According to r2SCAN, K$_3$PaV$_2$S$_6$ [#12] has a separation of the two highest valence bands in the VBM spin channel of 0.00 eV.